DFT results

Crystal, Symmetry, Functional, Re(ε) at 633 nm, Imaginary part of the dielectric constant at a wavelength of 633 nm
V5Mn4Rh, P4/mmm, r2SCAN, 0.87, 20
Ag4Sb3Se8, R-3m, r2SCAN+rVV10, 12, 6.8
Co2PtTe6, "P-31m, No. 162", r2SCAN+rVV10, 2.6, 20
V6AlAs, "Pm-3, No. 200", r2SCAN, -0.14, 31
MoCoB3, "Cmcm, No. 63", r2SCAN, -0.16, 27
Ca4Pd3Sb8, "P-4m2, No. 115", r2SCAN+rVV10, -13, 8.8
Ti5TaRu6, "Immm, No. 71", r2SCAN, 26, 32
CoRuGaGe, "F-43m, No. 216", r2SCAN, 0.16, 19
AcAl2, "P6/mmm, No. 191", r2SCAN, 8.9, 15
RhIr7, Fm-3m, r2SCAN, -23, 37
SnBi2Te, "P4/nmm, No. 129", r2SCAN+rVV10, -28, 26
NiRhSn2, "Pmc2_1, No. 26", r2SCAN, -0.91, 18
DyAuPb, F-43m, r2SCAN, 12, 32
Mg3Ni2In7, "Cmmm, No. 65", r2SCAN, -18, 22
Sr2Pt4Ga3Ge, "P-4m2, No. 115", r2SCAN, -9.7, 17
NiPt4Cu, "P4/mmm, No. 123", r2SCAN, -17, 21
La2PdPt3Al2, "P3m1, No. 156", r2SCAN, -3.3, 10
CuInGa, F-43m, r2SCAN, 2.3, 40
Hf3Zr2In, "Cmmm, No. 65", r2SCAN, -4.1, 19
UOTe, P4/nmm, r2SCAN, 10, 9.8
Zr2BBr2, "R-3m, No. 166", r2SCAN+rVV10, 3.1, 4.5
TaV2W2Si10, "I4/mmm, No. 139", r2SCAN, 19, 15
Fr3Sb, P63/mmc, r2SCAN+rVV10, 7.2, 5.3
TiRh4Al3, P4/mmm, r2SCAN, 12, 12
IrZn4, "C2/c, No. 15", r2SCAN, 0.45, 20
Zr4Ni3Pt, "Pmm2, No. 25", r2SCAN, 0.25, 20
Ti2Ta3W2, "C2/m, No. 12", r2SCAN, -2.5, 19
La4ZnGaO, "Cmcm, No. 63", r2SCAN, -2.8, 19
La3Ag2Zn2Si4, "Immm, No. 71", r2SCAN, 6.1, 17
V2Ni3Ga, Cmmm, r2SCAN, 7.3, 26
Sr3Ag2Al4, "C2/m, No. 12", r2SCAN, -5.9, 12
Cu2Ag7, "I4/mmm, No. 139", r2SCAN, -15, 1.6